Crystal  Symmetry  System  Method  Remark  Result
Au2NiPd3  P4/mmm, No. 123  -  EAM (force field)  -  V/N 15 Å3/atom
AgBa2In3Mg4  P-4m2, No. 115  -  DFT (r2SCAN)  -  average Bader volume per Ba atom 30.9 Å3; average Bader volume per Mg atom 10.5 Å3; average Bader volume per Ag atom 36.1 Å3; average Bader volume per In atom 50.9 Å3
BCaO5P  P3121, No. 152  -  diffusion Monte Carlo on cohesion (with LDA's fixed nodes, against r²SCAN)  -  change in cohesive energy on going from DFT to diffusion QMC -0.05 eV/atom
Cu4Ga2YZn  R-3m, No. 166  -  DFT (r2SCAN)  -  absorption cross section per unit volume of a small sphere in water from 400 to 700 nm 24 μm²/μm³; absorption cross section per unit volume of a small sphere in water from 700 to 1350 nm 2.6 μm²/μm³
AsF10H2Tl  P21/c, No. 14  -  r²SCAN+rVV10  -  m*_DOS,h 2.7 m_e; VB effective density of states at 300 K 1.1e+20 per cm³; valence-band separation Ev1 − Ev2 0.00 eV
CdCl3Rb  Pnma, No. 62  -  r²SCAN+rVV10  -  mean vibrational wavenumber of the Rb sublattice 77 cm-1; mean vibrational wavenumber of the Cd sublattice 99 cm-1; mean vibrational wavenumber of the Cl sublattice 156 cm-1
CaMn3Pt2  P6/mmm, No. 191  -  DFT (r2SCAN)  -  ρ 8.82 g/cm³; cohesive energy (E_coh) 4.44 eV/atom; density of states at the Fermi energy 0.264 per eV per atom
Y6GaAs2Se3  C2/m  -  DFT (r2SCAN)  -  CIE 1976 lightness 59; colour parameter a* 4; color parameter b* -4; CIE 1976 a,b chroma 5
CMo3NTa  Imm2, No. 44  -  DFT (r2SCAN)  -  ρ(300 K) 35 uOhm cm
Ga2Mn4TaV  I4/mmm, No. 139  -  DFT (LDA)  doubtful: it includes the strain energy of another functional's geometry  alloy formation enthalpy from the P4/mmm parent compounds TaMn2Ga and VMn2Ga 41.34 meV atom⁻¹
C5H5NCl2  P21/m, No. 11  -  r²SCAN+rVV10  -  G 6.2 GPa; elastic modulus 16.4 GPa; lateral contraction ratio ν 0.32; ρ 1.65 g/cm³; bulk modulus −V(∂P/∂V) 13.7 GPa; universal elastic anisotropy (AU) 5.9
F7In3Np  Cm, No. 8  -  hybrid DFT (HSE06)  -  theoretical direct gap Eg^dir 2.63 eV
S6Sb2Tl2U  P-1, No. 2  -  r²SCAN+rVV10  -  ΔE_hull 44 meV atom⁻¹; cohesive energy (E_coh) 3.91 eV/atom; ρ 5.76 g/cm³; SOC-corrected formation energy -0.719 eV/atom
PdGaAl  I4mm  (100) surface, 8.3 Å film  DFT (r2SCAN)  -  average nearest-neighbor distance ⟨dNN⟩ 2.569 Å; height difference between the highest and lowest nuclei in the film 7.019 Å; minimum atomic pair distance r_min 2.533 Å
Pd14CuGa  Amm2  -  DFT (r2SCAN)  -  magnetic polarization J 0.17 T; spin polarization at the Fermi level -56 %
CsUPo2  P63/mmc  -  r²SCAN+rVV10  -  number of 5p electrons per cesium atom in filled states 6.0; cesium 5p band centre (filled states only, valence band top at zero) -9.86 eV; number of 6d electrons per uranium atom in filled states 1.9; uranium 6d band centre (filled states only, valence band top at zero) -3.24 eV; number of 5f electrons per uranium atom in filled states 3.2; uranium 5f band centre (filled states only, valence band top at zero) -0.24 eV
InAs/In0.3125Ga0.6875As0.8125P0.1875 heterostructure, strained to InP (001)  -  -  HSE06 + SOC  -  conduction band offset Ec(second layer) − Ec(first layer) 0.287 eV; valence band offset Ev(first layer) − Ev(second layer) 0.112 eV; theoretical Eg(first layer) 0.319 eV; theoretical Eg(second layer) 0.717 eV
FHoMoO4  P21/c, No. 14  absolute temperature 600 K  DFT (r2SCAN)  -  cubic anharmonic force as a percentage of the harmonic force at classical thermal displacements 20; percentage contribution of four-phonon processes to the scattering of heat-carrying phonons 25; percentage of κ_lat carried by phonon coherences 33
O4SiTi  Cmmm, No. 65  pressure: 5 GPa  DFT (PBEsol)  -  minimum optical phonon frequency ω_min at the Γ point (imaginary modes negative) 113.5 cm-1; Tr(κL)/3 at 300 K 29.73 W/m-K; direction-averaged lattice contribution to the thermal conductivity at 300 K with every element isotopically pure 30.01 W/m-K
AgCuP2Rb4  C2/m, No. 12  (1+1) SL  PET-OMAD-S (machine-learned potential)  -  maximum zone-centre vibrational frequency of the computational cell 327.1 cm-1
amorphous Ta21.6Al8.2Ga1.6O68.7  -  -  r²SCAN+rVV10  a learned potential made the glass  Cahill-Watson-Pohl minimum thermal conductivity at T = 300 K 0.83 W/m-K; high-temperature minimum thermal conductivity (Cahill model) 0.91 W/m-K; longitudinal sound speed cL 4.41 km s⁻¹; shear-wave velocity VS 2.41 km s⁻¹
ClNZr  R-3m, No. 166  absolute temperature 300 K  r²SCAN+rVV10  -  median mean free path (MFP) of heat-conducting phonons 42 nm; median heat-carrier speed 3.4 km s⁻¹; median τ of heat-carrying phonons 11 ps
Cu2F6NiTl2  C2/m, No. 12  -  r²SCAN+U  -  average electron effective mass 0.72 m_e
Al3NO3  Pnma, No. 62  absolute temperature 600 K  DFT (r2SCAN)  -  median mean free path (MFP) of heat-conducting phonons 40 nm; median heat-carrier speed 6.6 km s⁻¹; median τ of heat-carrying phonons 5.9 ps